alpha-V2O5 in Pmmn, electrons | r²SCAN + SOC | Seebeck coefficient at 300 K (doping 1e+18 per cm³) -638 μV/K | Seebeck coefficient at 300 K (doping 1e+19 per cm³) -440 μV/K | Seebeck coefficient at 300 K (doping 1e+20 per cm³) -247 μV/K | Seebeck coefficient at 300 K (doping 1e+21 per cm³) -90 μV/K
orthorhombic Bi2SiO5 in Cmc2_1, #36, V(Bi) defect, growth conditions most conducive to defect formation | r²SCAN with HSE06 band edges (remark: further charges may be stable) | formation energy with Fermi level in mid gap 2.29 eV
inverse perovskite Ba3PbO in Pm-3m, #221 | r2SCAN | density 6.38 g/cm³ | energy above competing phases -55 meV/atom | cohesive energy 3.96 eV/atom | states at Fermi level 0.02 per eV per atom
Hg3Be2S5 (mercury beryllium sulfide) in R3m, #160, under uniaxial strain of -1% in the [0001] direction | r2SCAN | lattice constant a 3.850 Å | lattice constant c 49.04 Å | density 6.173 g/cm³ | mean distance to the nearest neighbour 2.276 Å | shortest distance from Be to its first shell of neighbours 2.030 Å | longest distance from Be to its first shell of neighbours 2.309 Å
K3TaTe3S in R3m, #160 | HSE06 | calculated band gap 1.98 eV
amorphous Fe61B20P19 | r2SCAN (remark: a learned potential made the glass) | harmonic heat capacity (500 K) 0.551 J/(g K) | harmonic heat capacity (600 K) 0.562 J/(g K)
Tl4Ce3InSe8 (thallium cerium indium selenide) in R-3m, #166 | r²SCAN+rVV10 | electrons per atom (filled shells, In 5s) 1.0 | band centre from the Fermi level (filled shells, In 5s) -6.10 eV | electrons per atom (filled shells, In 5p) 1.5 | electrons per atom (filled shells, Se 4p) 4.5 | band centre from the Fermi level (filled shells, Se 4p) -2.69 eV
BaCu2Se2 (barium copper selenide) in P-3m1, #164 | r²SCAN + SOC | valence split off energy 0.13 eV | valence spin splitting 0.00 meV | valence spin splitting coefficient α 0.00 eV Å | conduction spin splitting 0.00 meV | conduction spin splitting coefficient α 0.00 eV Å
MgSnSb (magnesium tin antimonide) in Cm, #8 | r²SCAN+rVV10 | permittivity at 633 nm (ε1) 15 | permittivity at 633 nm (ε2) 10
La2PtO2 (lanthanum platinum oxide) in I4/mmm, #139 | r2SCAN | calculated least direct gap 1.38 eV | calculated band gap with spin-orbit coupling 1.12 eV
LiMnVO4 (lithium manganese vanadium oxide) in Cmcm, #63 | r²SCAN+U | elastic constant (C11) 195 GPa | elastic constant (C12) 54.9 GPa | elastic constant (C13) 53.9 GPa | elastic constant (C22) 179 GPa | elastic constant (C23) 72.3 GPa | elastic constant (C33) 166 GPa
HfZrSTeSe2 in Pm, #6 | SCAN+rVV10 | calculated band gap 0.15 eV